First-principles data

When Ag2Al in P-62m is calculated with PBEsol, the unit cell volume (9 atoms) is 144.7 Å³.
We ran PET-OMAD-S (machine-learned potential) on CuCdAlS3 in Cm and found that its unit cell volume is 240.4 Å³, its number of formula units Z is 2 and its volume per atom is 20.03 Å³.
We ran r2SCAN on ScHf3Rh4 in Pmmm and found that its unit cell volume is 137.0 Å³ and its number of atoms in the cell is 8.
When ZnGeCS in Pmm2 is calculated with PET-MAD-S 1.6 (machine-learned potential), the unit cell volume is 62.19 Å³, the number of formula units Z is 1 and the volume per atom is 15.55 Å³.
We ran vdW-DF on LaTaO4 in Cmc21 and found that its unit cell volume is 345.4 Å³, its number of formula units Z is 4 and its volume per atom is 14.39 Å³.
When Zn6SSe5 in Cm is calculated with PBE, the unit cell volume (Z = 2) is 552.1 Å³.
When MnZnPBr in R3m is calculated with LDA, the unit cell volume (hexagonal axes) is 215.3 Å³, the number of formula units Z is 3 and the volume per atom is 17.94 Å³.
When Y2AsPO8 in I-4m2 is calculated with PBEsol, the unit cell volume (24 atoms) is 300.0 Å³.
When SrTiO3 in R3m is calculated with PBEsol, the unit cell volume (hexagonal axes, Z = 3) is 177.3 Å³.
We ran GFN1-xTB (tight binding) on wurtzite GaP in P63mc and found that its unit cell volume (4 atoms) is 90.16 Å³ and its volume per atom is 22.54 Å³.
When C14H8Cl2 in P-1 is calculated with r²SCAN+rVV10, the unit cell volume (48 atoms) is 499.7 Å³.
We ran r²SCAN+U on Ni3NbO6 in P-1 and found that its unit cell volume (Z = 8) is 826.4 Å³.
When Ba2IrZnN in P4/mmm is calculated with LDA, the unit cell volume is 117.2 Å³ and the number of formula units Z is 1.
We ran PBE on RbTaF6 in P63/mmc and found that its unit cell volume is 435.5 Å³ and its number of atoms in the cell is 16.
When GeSi in P63mc is calculated with r2SCAN, the unit cell volume is 170.3 Å³ and the number of atoms in the cell is 8.
We ran LDA on Na2Li2TaNb3O12 in R3 and found that its unit cell volume (hexagonal axes, 60 atoms) is 656.4 Å³ and its volume per atom is 10.94 Å³.
When hexagonal CsMgCl3 in P63/mmc is calculated with PBEsol+D3(BJ), the unit cell volume is 258.0 Å³ and the number of formula units Z is 2.
We ran PET-MAD-S 1.6 (machine-learned potential) on HfZrNbN3 in Imm2 and found that its unit cell volume is 138.7 Å³ and its number of atoms in the cell is 12.
When w-BN is calculated with rVV10, the unit cell volume (4 atoms) is 24.15 Å³.
We ran PET-OMat-S (machine-learned potential) on NiCu5 in P4/mmm and found that its unit cell volume is 69.46 Å³, its number of atoms in the cell is 6 and its volume per atom is 11.58 Å³.
When ScFeB2O6 in R-3 is calculated with HSE06 (remark: not the ground state), the unit cell volume (hexagonal axes, Z = 3) is 284.7 Å³.
When Ba4Sn3SiO12 in Im-3m is calculated with r2SCAN, the unit cell volume is 529.2 Å³ and the number of formula units Z is 2.
We ran r2SCAN on HfTiSe4 in P21 and found that its unit cell volume is 266.5 Å³ and its number of atoms in the cell is 12.
When VMoB4 in P-6m2 is calculated with PET-OMat-S (machine-learned potential), the unit cell volume (Z = 2) is 105.6 Å³.
We ran EAM (force field) on Ti2TaAl5 in P4/mmm and found that its unit cell volume (8 atoms) is 136.6 Å³ and its volume per atom is 17.07 Å³.
When TiTa2C3 in C2/m is calculated with PET-OMAD-S (machine-learned potential), the unit cell volume (Z = 2) is 127.2 Å³.
When SrCrO2 in P4/mmm is calculated with SevenNet-l3i5 (machine-learned potential), the unit cell volume is 57.42 Å³, the number of formula units Z is 1 and the volume per atom is 14.36 Å³.
We ran r2SCAN on Cu2HgGeSe2S2 in C2 and found that its unit cell volume (Z = 2) is 343.8 Å³ and its volume per atom is 21.49 Å³.
We ran r2SCAN on LiNiSb in F-43m and found that its unit cell volume (Z = 4) is 202.2 Å³ and its volume per atom is 16.85 Å³.
When LaRhAgGa2 in P4/nmm is calculated with r2SCAN, the unit cell volume (10 atoms) is 200.3 Å³ and the volume per atom is 20.03 Å³.
When GeSb4Se7 in P-3m1 is calculated with vdW-DF2, the unit cell volume is 370.0 Å³, the number of formula units Z is 1 and the volume per atom is 30.83 Å³.
When Sn4SiGe5 in R3m is calculated with PET-OMAD-S (machine-learned potential), the unit cell volume (hexagonal axes) is 808.6 Å³ and the number of formula units Z is 3.